Computed values

Crystal  Space group  Method  Result
Ag$_2$MnCr$_2$S$_6$  C2/m  DFT-r2SCAN  elastic tensor component C$_{11}$ 114 GPa; elastic tensor component C$_{12}$ 29.1 GPa; elastic tensor component C$_{13}$ 38.0 GPa; elastic tensor component C$_{22}$ 112 GPa; elastic tensor component C$_{23}$ 27.6 GPa; elastic tensor component C$_{33}$ 155 GPa
C$_{17}$H$_{18}$O$_2$  P2$_1$  r2SCAN+rVV10  elastic tensor component C$_{44}$ 3.2 GPa; elastic tensor component C$_{55}$ 5.4 GPa; elastic tensor component C$_{66}$ 9.2 GPa; elastic tensor component C$_{15}$ 0.4 GPa; elastic tensor component C$_{25}$ 1.5 GPa; elastic tensor component C$_{35}$ -3.2 GPa